Formula & Symmetry & System & Method & Result \\
\hline
YCrTiO$_{5}$ & #55 & T/K = 600 & r2SCAN+U & lattice thermal conductivity (a) 2.2 W/(m K); lattice thermal conductivity (b) 3.8 W/(m K); lattice thermal conductivity (c) 3.1 W/(m K) \\
Co3S4 & Fd-3m & at 300 K & r2SCAN & lattice thermal conductivity 35 W/(m K); isotopically pure lattice thermal conductivity 36 W/(m K); lattice thermal conductivity in 100 nm grains 14 W/(m K); lattice thermal diffusivity 15 mm²/s; isochoric heat capacity 2.36 MJ/(m³ K); heat capacity weighted anharmonic linewidth percent of frequency 0.39 \\
BaAgAuGeSe$_{4}$ & #5 & T/K = 300 & r2SCAN+rVV10 & lattice thermal conductivity (a) 0.68 W/(m K); lattice thermal conductivity (b) 0.64 W/(m K); lattice thermal conductivity (c) 0.93 W/(m K) \\
ordered ZnSn$_{0.5}$Si$_{0.5}$As$_{2}$ & #121 & T/K = 600 & r2SCAN & lattice thermal conductivity 7.6 W/(m K); isotopically pure lattice thermal conductivity 7.7 W/(m K); lattice thermal conductivity in 100 nm grains 3.9 W/(m K); lattice thermal diffusivity 4.3 mm²/s; isochoric heat capacity 1.75 MJ/(m³ K); heat capacity weighted anharmonic linewidth percent of frequency 1.5 \\